When scheelite-type MoO4Sr in I41/a is calculated with r2SCANh, the highest phonon at Γ with LO-TO splitting is 935 cm⁻¹.